First-principles data

DFT-r2SCAN run on PrNi4B in P6/mmm finished: bulk modulus = 161 GPa
r2SCAN+rVV10 run on C12H14CoF2N2O8 in C2/m finished: bulk modulus = 23 GPa
MACE-MPA-0 (machine-learned potential) run on NbMnIrNi in Pmmm finished: bulk modulus = 208 GPa
PET-MAD-S 1.6 (machine-learned potential) run on TaRh3B in Pm-3m finished: bulk modulus = 216 GPa
PET-OMat-S (machine-learned potential) run on Cd3Zn4S3Te4 in R3m finished: bulk modulus = 44 GPa
DFT-r2SCAN run on MnRu4Ga3 in I4/mmm finished: bulk modulus = 225 GPa
r2SCAN+rVV10 run on Ag2InSe2S in Cc finished: bulk modulus = 58 GPa
DFT-r2SCAN run on Ba2PdAuAl4 in Amm2 finished: bulk modulus = 54 GPa
DFT-r2SCAN run on LaNi3ZnAl in P2/m finished: bulk modulus = 118 GPa
DFT-r2SCAN run on Mg3Zr5 in Pmm2 finished: bulk modulus = 68 GPa
DFT-r2SCAN run on ScMnSb2 in P4/nmm finished: bulk modulus = 68 GPa
MACE-MPA-0 (machine-learned potential) run on Mn4FeRu3Ni4Al4 in P-43m finished: bulk modulus = 178 GPa
r2SCAN+rVV10 run on cubic Cs2TiI6 finished: bulk modulus = 14 GPa
DFT-r2SCAN run on SmCo4B4 in P42/n finished: bulk modulus = 207 GPa
DFT-r2SCAN run on Y2In in P63/mmc finished: bulk modulus = 57 GPa
DFT-r2SCAN run on Ag5IO6 in R-3c finished: bulk modulus = 102 GPa